First-principles data

Q: What does LDA give for In2Ga2NAs3 (space group P3m1, #156)?
A: The unit cell volume is 175.4 Å³ and the number of formula units Z is 1.

Q: What does r2SCAN+rVV10 give for Ca3Sb2O (space group Cmcm)?
A: The conventional cell volume is 601.0 Å³ and the number of formula units Z is 4.

Task: estimate the GGA-PBEsol result for K2BaP6 (space group P6/mcc, #192).
Answer: unit cell volume (18 atoms) 484.6 Å³

Task: estimate the r²SCAN result for Sc5C (space group R-3m, #166).
Answer: volume of the conventional unit cell (hexagonal axes) 390.4 Å³ and number of atoms in the cell 18

Q: What does HSE give for Ca3N2 (space group P-3m1, #164)?
A: The volume of the conventional unit cell is 86.18 Å³ and the number of formula units Z is 1.

Task: estimate the LDA result for GePb4C5 (space group R3m, #160).
Answer: cell volume V (hexagonal axes) 526.6 Å³ and number of atoms in the cell 30

Q: What does CHGNet 0.3.0 (machine-learned potential) give for rutile VO2 (space group P42/mnm, #136) (remark: doubtful: it relaxed to a cell whose proportions differ from the given one's by over 8%)?
A: The cell volume V (6 atoms) is 61.80 Å³.

Task: estimate the GGA-PBE result for CoNiSi (space group P3m1).
Answer: unit-cell volume (6 atoms) 64.83 Å³

Task: estimate the HSE result for Hf4Au4InGa3 (space group P-43m, #215).
Answer: unit cell volume 248.4 Å³ and number of formula units Z 1

Task: estimate the r2SCAN+rVV10 result for Lu2CdSe4 (space group Imma, #74).
Answer: unit cell volume (Z = 4) 714.6 Å³ and volume per atom 25.52 Å³

Task: estimate the GGA-PBEsol result for Mg3HgO4 (space group Pmmm, #47).
Answer: unit cell volume 86.77 Å³ and number of atoms in the cell 8

Task: estimate the MACE-MPA-0 (machine-learned potential) result for SrAg2Al (space group R3m).
Answer: unit cell volume (hexagonal axes, 12 atoms) 314.2 Å³ and volume per atom 26.18 Å³

Q: What does LDA give for BaSi2 (space group P4332)?
A: The cell volume V (12 atoms) is 289.7 Å³.

Task: estimate the r2SCAN+U result for MgCoF5 (space group C2/c, #15).
Answer: conventional cell volume 334.9 Å³ and number of formula units Z 4

Task: estimate the BEEF-vdW result for LaCdIn2Al4 (space group P4/mmm, #123).
Answer: cell volume V 192.4 Å³ and number of formula units Z 1

Q: What does r2SCAN+SOC give for LaRu2Zn3 (space group P6/mmm, #191)?
A: The conventional cell volume is 102.8 Å³, the number of formula units Z is 1 and the volume per atom is 17.13 Å³.

Task: estimate the PET-MAD-S 1.6 (machine-learned potential) result for AlSc2Ga3N6 (space group P3m1, #156).
Answer: volume of the conventional unit cell 117.8 Å³ and number of atoms in the cell 12

Q: What does r2SCAN+rVV10 give for VMoSe2Te2 (space group P-6m2)?
A: The volume of the conventional unit cell (Z = 1) is 139.2 Å³.

Task: estimate the GGA-PBEsol result for BaCdOTe (space group P63mc, #186).
Answer: volume of the conventional unit cell 219.3 Å³ and number of atoms in the cell 8

Q: What does LDA give for KCl (space group Pm-3m, #221)?
A: The unit cell volume (Z = 1) is 47.69 Å³.

Task: estimate the PET-OMAD-S (machine-learned potential) result for Hf3NbC4 (space group Pm-3m).
Answer: unit cell volume 95.08 Å³, number of atoms in the cell 8 and volume per atom 11.88 Å³

Q: What does r²SCAN give for Cu3TcBr2F6 (space group C2/m, #12)?
A: The unit cell volume is 430.6 Å³, the number of atoms in the cell is 24 and the volume per atom is 17.94 Å³.

Task: estimate the PET-OMat-S (machine-learned potential) result for Ni4Zn5 (space group I4/mmm, #139).
Answer: volume of the unit cell (18 atoms) 222.8 Å³

Q: What does MACE-MPA-0 (machine-learned potential) give for SnIn (space group P4/mmm)?
A: The unit cell volume is 54.75 Å³ and the number of atoms in the cell is 2.